{"formula": "CaPbTi₂O₆", "sg": "Amm2, orthorhombic", "xc": "DFT (PBEsol)", "remark": "doubtful", "direction-averaged hole mass mh (harmonic mean) [mₑ]": 1.570}